Calculated properties

| Formula | Symmetry | System | Method | Result |
|---|---|---|---|---|
| Ti3MoAlCo | Amm2 | - | PBEsol+DMFT | largest lasting moment of a d shell in the paramagnet 0.589 μB; largest instantaneous moment of a d shell 1.708 μB; mass enhancement of the quasiparticles 1.468 |
| Ru$_3$Ge | #225 | - | PBEsol+DMFT | largest lasting moment of a d shell in the paramagnet 0.664 μB; largest instantaneous moment of a d shell 1.657 μB; mass enhancement of the quasiparticles 1.518 |
| Ru$_2$NiPt$_8$Au | #25 | m/n superlattice, m = 1, n = 1 | PBEsol+DMFT | largest lasting moment of a d shell in the paramagnet 0.437 μB; largest instantaneous moment of a d shell 1.666 μB; mass enhancement of the quasiparticles 1.270 |
| MnCo6Ga6 | Immm | - | PBEsol+DMFT | largest lasting moment of a d shell in the paramagnet 3.698 μB; largest instantaneous moment of a d shell 3.816 μB |
| RuAg$_2$CuO$_4$ | #10 | lattice parameters set to FeAg$_2$CuO$_4$ values | PBEsol+DMFT | largest lasting moment of a d shell in the paramagnet 1.474 μB; largest instantaneous moment of a d shell 1.936 μB |
| LaMnPtGe2 | I-4m2 | -3% biaxial strain in the (001) plane | PBEsol+DMFT | largest lasting moment of a d shell in the paramagnet 3.199 μB; largest instantaneous moment of a d shell 3.423 μB |
| MnZnCr4S8 | F-43m | neutral S vacancy (next to 3 Cr and 1 Zn), 28-atom cell | PBEsol+DMFT | largest lasting moment of a d shell in the paramagnet 4.691 μB; largest instantaneous moment of a d shell 4.726 μB |
| CoAg$_4$Cu$_3$ | #156 | -0.75% biaxial strain parallel to (10$\bar{1}$0) | PBEsol+DMFT | largest lasting moment of a d shell in the paramagnet 1.630 μB; largest instantaneous moment of a d shell 1.848 μB |
| Pt$_2$Ni | #12 | - | PBEsol+DMFT | largest lasting moment of a d shell in the paramagnet 0.376 μB; largest instantaneous moment of a d shell 1.054 μB; mass enhancement of the quasiparticles 1.550 |
| Fe$_2$AlB$_2$ MAB phase | - | Ni$_\text{Fe}$, sublattice concentration 1/10 | PBEsol+DMFT | largest lasting moment of a d shell in the paramagnet 0.756 μB; largest instantaneous moment of a d shell 1.782 μB |
| Co$_2$AgCuAl$_6$ | #156 | - | PBEsol+DMFT | largest lasting moment of a d shell in the paramagnet 0.126 μB; largest instantaneous moment of a d shell 1.324 μB; mass enhancement of the quasiparticles 1.212 |
| VPd$_{14}$Ga | #123 | Va$_\text{Pd}^{0}$ (site 1 of 5), periodic cell with 32 atoms | PBEsol+DMFT | largest lasting moment of a d shell in the paramagnet 0.851 μB; largest instantaneous moment of a d shell 2.084 μB |